Calculated properties

hexagonal In in No. 194 | PBE | cell volume (4 atoms): 111.3 Å³
rhombohedral CoGa in No. 148 | r²SCAN | cell volume (hexagonal axes): 947.7 Å³ | number of formula units Z: 39
trigonal Li2SnN2 in No. 164 | HSE06 | cell volume: 49.41 Å³ | number of formula units Z: 1 | volume per atom: 9.882 Å³
trigonal Zn3CTe in No. 156 | PBEsol | cell volume (5 atoms): 81.17 Å³
Ge3Te4 in R-3m | rev-vdW-DF2 | cell volume (hexagonal axes, 21 atoms): 577.5 Å³
orthorhombic LiGe in No. 71 | PBE | cell volume: 164.0 Å³ | number of atoms in the cell: 8
monoclinic BaSr2Pb3Se6 in No. 12 | HSE06 | cell volume (24 atoms): 748.6 Å³
LiMn6Sb6 in P-62m | r²SCAN | cell volume (Z = 1): 271.3 Å³ | volume per atom: 20.87 Å³
Rb2KTlBr4 in P2/m | PBEsol | cell volume: 300.9 Å³ | number of atoms in the cell: 8
tetragonal La2PdSiO6 in No. 123 | SevenNet-0 (machine-learned potential) | cell volume: 123.0 Å³ | number of formula units Z: 1
orthorhombic Zr2SiGe in No. 31 | PBEsol | cell volume: 142.4 Å³ | number of formula units Z: 2 | volume per atom: 17.79 Å³
La16MnCu15Sb32 in I-42m | r2SCAN+rVV10 | cell volume: 3183 Å³ | number of atoms in the cell: 128
NbRhTe5 in Cmcm | r2SCAN+rVV10 | cell volume: 759.6 Å³ | number of atoms in the cell: 28 | volume per atom: 27.13 Å³
LaYRu4 in F-43m | r²SCAN | cell volume: 438.8 Å³ | number of formula units Z: 4
cubic Cs2CuAlBr6 in No. 225 | r²SCAN | cell volume: 1175 Å³ | number of atoms in the cell: 40 | volume per atom: 29.37 Å³
cubic Hg3Te2Cl2 in No. 199 | r2SCAN+rVV10 | cell volume: 807.2 Å³ | number of formula units Z: 4 | volume per atom: 28.83 Å³
monoclinic Zr3PbC2Bi in No. 10 | r²SCAN | cell volume: 284.2 Å³ | number of formula units Z: 2
tetragonal KNa4CuO2Se in No. 123 | MACE-MPA-0 (machine-learned potential) | cell volume: 197.3 Å³ | number of formula units Z: 1 | volume per atom: 21.92 Å³
orthorhombic NaTl2TaS4 in No. 40 | PBE | cell volume (Z = 4): 894.7 Å³
tetragonal YAlO3 in No. 140 | MACE-MPA-0 (machine-learned potential) | cell volume (20 atoms): 206.5 Å³ | volume per atom: 10.33 Å³
Rb4MnO4 in P-1 | PBE+U | cell volume (Z = 2): 395.1 Å³
Sn5GeSi2C4 in P1 | MACE-MPA-0 (machine-learned potential) | cell volume: 228.4 Å³ | number of formula units Z: 1
rhombohedral Co2Pb5 in No. 166 | PBEsol | cell volume (hexagonal axes): 490.3 Å³ | number of formula units Z: 3
rhombohedral Sr4MnRe2O12 in No. 166 | r2SCAN+U | cell volume (hexagonal axes): 726.8 Å³ | number of atoms in the cell: 57
hexagonal WHfS4 in No. 187 | r2SCAN+D3(BJ) | cell volume (Z = 1): 119.2 Å³
monoclinic Sm2Mn3Sb4S12 in No. 12 | HSEsol | cell volume (Z = 2): 895.4 Å³ | volume per atom: 21.32 Å³
orthorhombic IrAsTe in No. 29 | PBEsol | cell volume (12 atoms): 235.1 Å³
monoclinic C16H12CdN6S4 in No. 14 | r2SCAN+rVV10 | cell volume (Z = 2): 964.9 Å³ | volume per atom: 12.37 Å³
orthorhombic W2NiPt in No. 47 | PBEsol | cell volume (4 atoms): 56.43 Å³
tetragonal KCdSb in No. 129 | LDA | cell volume: 177.1 Å³ | number of atoms in the cell: 6
orthorhombic NbWAlCu in No. 25 | r²SCAN | cell volume: 60.85 Å³ | number of atoms in the cell: 4
triclinic C12H20CuN12Na2O18 in No. 2 | r2SCAN+rVV10 | cell volume (Z = 1): 588.2 Å³